First-principles data

* Cs3LuBrCl5 [P1]: HISS (remark: without LO-TO splitting) top optical phonon 266 cm-1
* Sc3Ru2IrAl3 [P-62m], (10-10) surface plane, 5.9 Å slab: r2SCAN meta-GGA density of states within about 0.2 eV of the Fermi level 0.532 states/eV per atom
* beta-Si3N4, P substituting for Si: r2SCAN with HSE06 band edges transition level above valence band (+1/-1) 4.04 eV, transition level below conduction band (+1/-1) 1.72 eV, transition level above valence band (-1/-3) 5.03 eV, transition level below conduction band (-1/-3) 0.74 eV
* SnV2O7 [Pa-3]: r2SCAN meta-GGA shear modulus 31.9 GPa, Young's modulus 82.6 GPa, Poisson ratio 0.30, density 3.27 g/cm³, hydrostatic bulk modulus 67.3 GPa, universal anisotropy index 0.46
* rutile GeO2 [P42/mnm], vacancy of O next to interstitial H: PBE0 (remark: the atom fills the vacancy) transition level above valence band (+3/+1) 2.11 eV
* K3LiBe2H8 [P-3m1]: r2SCAN meta-GGA energy above hull 12 meV/atom, cohesive energy 2.53 eV/atom, density 1.41 g/cm³
* beta-ReCl4 [P2/c], at 300 K: r2SCAN+rVV10 median speed (heat carriers along the worst direction) 0.91 km/s, median lifetime (heat carriers along the worst direction) 11 ps
* La4SiBiN [Cmcm]: r2SCAN+rVV10 net spin moment (with spin-orbit coupling) 1.36 μB per formula unit
* YF3(010) [Pnma] on Cu3NbS4(110) [P-43m]: r2SCAN+rVV10 work of separation 0.470 J/m², shortest distance across 2.00 Å, interface dipole -0.262 eV
* Ni2CuSn [I4/mmm], -2% (001) biaxial strain: PET-MAD-S 1.6 (machine-learned potential) lowest optical phonon at the zone centre (negative if imaginary) 137.7 cm⁻¹
* Cu2ZnO3 [Pmmn]: r2SCAN+rVV10 volume 10.0 Å³/atom
* CuAu-type In0.5Ga0.5As, complex of Te substituting for As and Si substituting for Ga, long-range-ordered alloy: HSE06 hybrid DFT (remark: shallow levels aren't counted) only stable charge 2 e